Computed values

Within DFT (PBEsol), Ta3CN2 (P-3m1) is found to have a volume of the unit cell (Z = 2) of 131.1 Å³ and a volume per atom of 10.92 Å³.